{"compound": "Mg₃ZnGe₄As₈", "space_group": "P-4, no. 81", "method": "r²SCAN+rVV10", "magnetic moment [μB per formula unit]": 0.00}